{"formula": "langasite-type La3Ga5SnO14", "case": "neutral Sn monovacancy (VSn), Sn-rich", "xc": "r2SCAN", "change in net magnetisation [Bohr magnetons]": 0.0}
{"formula": "Hg2CdS3", "sg": "Cc", "case": "neutral Hg vacancy, site 4a at 0.0 0.08 -0.0, Hg-rich", "xc": "r2SCAN+rVV10", "change in net magnetisation [Bohr magnetons]": 0.0}
{"formula": "La3Mn2Sb3O14", "sg": "R-3m", "case": "neutral Mn vacancy, site 3a at 0 0 0, Mn-rich", "xc": "r2SCAN+U", "change in net magnetisation [Bohr magnetons]": 3}
{"formula": "Mg2CdSe3", "sg": "Cc", "case": "neutral Cd monovacancy (VCd), Cd-rich", "xc": "r2SCAN+rVV10", "change in net magnetisation [Bohr magnetons]": 0.0}
{"formula": "geikielite (MgTiO3)", "sg": "R-3", "case": "neutral Ti vacancy, Ti-rich", "xc": "r2SCAN", "change in net magnetisation [Bohr magnetons]": 0.0}
{"formula": "TiV2O4", "sg": "Fd-3m", "case": "neutral vanadium monovacancy (v_V), V-rich", "xc": "r2SCAN+U", "change in net magnetisation [Bohr magnetons]": 1}